Calculations on Gd4Lu3ScO12 (space group P-1) with SevenNet-l3i5 (machine-learned potential) yield a cell volume of 272.6 Å³ and a number of formula units Z of 1. Calculations on Ta2Co (space group I4/mcm) with PET-OMat-S (machine-learned potential) yield a conventional cell volume of 186.5 Å³ and a number of formula units Z of 4. Calculations on ZrNiCuAl (space group P63mc) with rVV10 yield a cell volume of 123.1 Å³ and a number of formula units Z of 2. Calculations on Co2Ni7 (space group P-31m) with PBEsol yield a unit cell volume of 93.33 Å³ and a number of atoms in the cell of 9. With PBE, we obtain for face-centered cubic hafnium metal a conventional cell volume of 90.21 Å³, a number of atoms in the cell of 4 and a volume per atom of 22.55 Å³. With r2SCAN+D3(BJ), we obtain for RhTeCl (space group C2/m) a cell volume V of 277.9 Å³ and a number of atoms in the cell of 12. Calculations on PtCu (space group C2/m) with PET-MAD-S 1.6 (machine-learned potential) yield a unit cell volume (Z = 6) of 163.6 Å³. Calculations on CsKCrO4 (space group P3m1) with r2SCAN yield a unit-cell volume of 273.3 Å³ and a number of formula units Z of 2. With r2SCAN, we obtain for Ta4Ir5P5 (space group I-4) a cell volume V (Z = 2) of 501.1 Å³. With PET-MAD-S 1.6 (machine-learned potential), we obtain for Ca2FeCo3Si2P2 (space group C2) a conventional cell volume (Z = 2) of 283.4 Å³ and a volume per atom of 14.17 Å³. With r2SCAN, we obtain for ordered CsAl0.5Ga0.5S2 (space group C2) a volume of the conventional unit cell of 501.8 Å³ and a number of atoms in the cell of 16. With MACE-MPA-0 (machine-learned potential), we obtain for Hf3ZrO2 (space group C2/m) a cell volume V of 371.1 Å³, a number of formula units Z of 4 and a volume per atom of 15.46 Å³. With r2SCAN, we obtain for Mn2O2(CN2) (space group C2/m) a unit-cell volume of 295.4 Å³, a number of atoms in the cell of 28 and a volume per atom of 10.55 Å³. With r2SCAN+SOC, we obtain for BaAl2SiSn (space group P3m1) a unit cell volume of 135.2 Å³, a number of formula units Z of 1 and a volume per atom of 27.03 Å³. Calculations on GaAl3PN2As (space group Pm) with LDA yield a cell volume V of 120.3 Å³ and a number of atoms in the cell of 8. With r2SCAN+rVV10, we obtain for HfZr2Cl6 (space group Cm) a volume of the conventional unit cell (Z = 2) of 381.2 Å³ and a volume per atom of 21.18 Å³. With r2SCAN+rVV10, we obtain for MgBe3Po2Te2 (space group P3m1) a volume of the unit cell (Z = 1) of 202.0 Å³. Calculations on Li60Ta11PO60 (space group C2/m) with r2SCAN yield a volume of the conventional unit cell (264 atoms) of 2521 Å³. With PBEsol, we obtain for Ti3Ni (space group P4/mmm) a unit cell volume (Z = 1) of 58.75 Å³. With r2SCAN+rVV10, we obtain for Rb2TeSe4 (space group C2/m) a cell volume V (Z = 2) of 446.0 Å³ and a volume per atom of 31.86 Å³. Calculations on SmGG (space group Ia-3d) with HSE06 yield a volume of the unit cell (Z = 8) of 1920 Å³ and a volume per atom of 12.00 Å³. Calculations on elemental iron (space group Fmmm) with r2SCAN yield a cell volume V of 1526 Å³ and a number of atoms in the cell of 124. With r2SCAN, we obtain for Zn7Be8RuS16 (space group P1) a unit-cell volume (32 atoms) of 544.3 Å³. Calculations on Ba2InBi5 (space group I4mm) with PET-OMat-S (machine-learned potential) yield a unit-cell volume (Z = 2) of 557.6 Å³.